First-principles data

## Sr6SnO8 [Fm-3m], Sn vacancy
r²SCAN with HSE06 band edges results
N_unpaired (q = -4): 0.00

## orthorhombic Ti4ZrPb5O15 [Cmm2, #35], Al-on-Ti substitution (AlTi), 4e (0, 0.1, 0.45)
r²SCAN with HSE06 band edges results
N_unpaired (q = +1): 0.00
N_unpaired (q = 0): 1
N_unpaired (q = -1): 0.00

## monoclinic K6Si2O7 [P21/c, #14], Cl-on-O substitution (ClO), 4e (0.43, 0.66, 0.63)
r²SCAN with HSE06 band edges results
N_unpaired (q = +1): 0.00
N_unpaired (q = 0): 1
N_unpaired (q = -1): 0.00

## rhombohedral Cd4Te3Se [R3m, #160], Te-on-Cd antisite defect (TeCd), Wyckoff site 3a, x = 0, y = 0, z = 0.74
r²SCAN+rVV10 with HSE06 band edges results
N_unpaired (q = +2): 0.00
N_unpaired (q = +1): 1
N_unpaired (q = 0): 0.00
N_unpaired (q = -1): 1
N_unpaired (q = -2): 0.00

## monoclinic MoCaSr2O6 [P21/c, #14], O vacancy defect (VO), 4e (0.36, 0.23, 0.05)
r²SCAN with HSE06 band edges results
remark: further charges may be stable
N_unpaired (q = +2): 0.00
N_unpaired (q = +1): 1

## Mg2NF [I41/amd], N on F's site
r²SCAN with HSE06 band edges results
N_unpaired (q = +1): 3
N_unpaired (q = 0): 2
N_unpaired (q = -1): 1
N_unpaired (q = -2): 0.00

## chalcopyrite SnBeAs2, Sn vacancy defect (VSn)
r²SCAN with HSE06 band edges results
N_unpaired (q = -3): 1

## orthorhombic Pd3CaBa2O6 [Fmmm, #69], Ba vacancy defect (VBa), 8h position, fractional coordinates 0, 0.23, 0
r²SCAN with HSE06 band edges results
remark: further charges may be stable
N_unpaired (q = -1): 1
N_unpaired (q = -2): 0.00

## Ba2WO3F4 [Cc], O vacancy, site 4a at 0.06 0.41 0.18
r²SCAN with HSE06 band edges results
remark: further charges may be stable
N_unpaired (q = +2): 0.00
N_unpaired (q = +1): 1

## monoclinic NbAlO4, vanadium-on-Nb substitution
r²SCAN with HSE06 band edges results
N_unpaired (q = +3): 1
N_unpaired (q = +2): 0.00
N_unpaired (q = +1): 1
N_unpaired (q = 0): 0.00
N_unpaired (q = -1): 1

## orthorhombic In2SrS4 [Fddd, #70], F-on-S substitution (FS), 32h position, fractional coordinates 0.0, 0.09, 0.5
r²SCAN+rVV10 with HSE06 band edges results
N_unpaired (q = +1): 0.00
N_unpaired (q = 0): 1
N_unpaired (q = -1): 0.00

## Ga4AsP3 [P-43m], interstitial P
r²SCAN with HSE06 band edges results
N_unpaired (q = +1): 0.00
N_unpaired (q = 0): 1
N_unpaired (q = -1): 0.00

## triclinic WSrON2 [P1, #1], Mn-on-W substitution (MnW), Wyckoff site 1a, x = 0.1, y = 0.16, z = 0.61
r²SCAN with HSE06 band edges results
remark: further charges may be stable
N_unpaired (q = +1): 0.00
N_unpaired (q = -2): 3

## trigonal Mo2SeS3 [P3m1, #156], Se-on-Mo antisite defect (SeMo), on the 1b lattice site, (x, y, z) = (1/3, 2/3, 0.49)
r²SCAN+rVV10 with HSE06 band edges results
N_unpaired (q = +1): 1
N_unpaired (q = 0): 0.00
N_unpaired (q = -1): 1

## gamma-BiB3O6, B vacancy defect (VB), 4e (0.32, 0.66, 0.79)
r²SCAN with HSE06 band edges results
N_unpaired (q = +3): 0.00
N_unpaired (q = +1): 0.00
N_unpaired (q = 0): 1
N_unpaired (q = -1): 0.00
N_unpaired (q = -3): 0.00

## orthorhombic ZrRhNaO4 [Imma, #74], Mg-on-Na substitution (MgNa)
r²SCAN with HSE06 band edges results
N_unpaired (q = +1): 0.00
N_unpaired (q = 0): 1
N_unpaired (q = -1): 0.00

## monoclinic Ta2Cu3Tl3S8 [C2, #5], S vacancy defect (VS), 4c (0.17, 1.0, 0.93)
r²SCAN+rVV10 with HSE06 band edges results
remark: further charges may be stable
N_unpaired (q = +2): 0.00
N_unpaired (q = +1): 1
N_unpaired (q = 0): 0.00
N_unpaired (q = -1): 1
N_unpaired (q = -2): 2

## monoclinic Al2SrGeO6 [C2/c, #15], Ga-on-Ge substitution (GaGe)
r²SCAN with HSE06 band edges results
remark: further charges may be stable
N_unpaired (q = 0): 1
N_unpaired (q = -1): 0.00

## barium tetragermanate-type BaSi4O9 [P321, #150], interstitial O (O_i)
r²SCAN with HSE06 band edges results
N_unpaired (q = +2): 2
N_unpaired (q = 0): 0.00
N_unpaired (q = -1): 1
N_unpaired (q = -2): 0.00

## α-Al2O3, Ti-on-Al substitution (TiAl)
r²SCAN with HSE06 band edges results
N_unpaired (q = +1): 0.00
N_unpaired (q = 0): 1
N_unpaired (q = -1): 2

## tetragonal TaAlO4 [I41md, #109], W-on-Ta substitution (WTa)
r²SCAN with HSE06 band edges results
N_unpaired (q = +1): 0.00
N_unpaired (q = 0): 1

## orthorhombic MgSiAsP [I212121, #24], P vacancy defect (VP)
r²SCAN with HSE06 band edges results
remark: further charges may be stable
N_unpaired (q = +3): 0.00
N_unpaired (q = +1): 0.00
N_unpaired (q = 0): 1
N_unpaired (q = -1): 0.00

## cubic Cd3MgS4 [P-43m, #215], vanadium-on-Mg substitution
r²SCAN+rVV10 with HSE06 band edges results
N_unpaired (q = +2): 1
N_unpaired (q = +1): 2
N_unpaired (q = 0): 3

## wurtzite BP, interstitial B (B_i)
r²SCAN with HSE06 band edges results
N_unpaired (q = +1): 0.00
N_unpaired (q = 0): 1
N_unpaired (q = -1): 0.00